Compound & Symmetry & Theory & Remark & Result \\
\hline
Mo$_{2}$SeTe$_{7}$W$_{2}$ & No. 6 & rev-vdW-DF2 & - & cell volume 311.2 Å³; number of formula units Z 1 \\
CsICl & I4/mmm & r2SCAN & - & unit cell volume (12 atoms) 554.2 Å³ \\
S$_{2}$SeTeZn$_{4}$ & No. 82 & r2SCAN-L & - & cell volume 358.8 Å³; number of formula units Z 2 \\
O$_{4}$SiSn & No. 9 & PBEsol & - & volume of the unit cell 399.2 Å³; number of formula units Z 4 \\
mercury monoxide & No. 186 & MACE-MPA-0 (machine-learned potential) & doubtful: it relaxed to a cell whose proportions differ from the given one's by over 8% & unit cell volume 74.63 Å³; number of formula units Z 2 \\
Ta$_{7}$Zr & No. 123 & PBEsol & - & volume of the conventional unit cell 144.9 Å³; number of atoms in the cell 8 \\
O$_{5}$Sb$_{2}$Si & No. 36 & HSE06 & - & volume of the conventional unit cell (Z = 4) 445.1 Å³; volume per atom 13.91 Å³ \\
InCrBr7 & P-1 & r2SCAN+U+rVV10 & - & unit cell volume 2127 Å³; number of formula units Z 8 \\
GaInPb$_{2}$Te$_{5}$ & No. 14 & r2SCAN+rVV10 & - & volume of the conventional unit cell 1290 Å³; number of formula units Z 4 \\
C$_{3}$Si$_{2}$Ta & No. 186 & r2SCAN+SOC & - & unit cell volume (Z = 2) 139.3 Å³ \\
Al$_{4}$S$_{2}$Se$_{3}$ & No. 12 & PBEsol & - & unit cell volume 346.8 Å³; number of atoms in the cell 18 \\
Al3W2V & P4/mmm & r2SCAN & - & conventional cell volume (6 atoms) 89.10 Å³ \\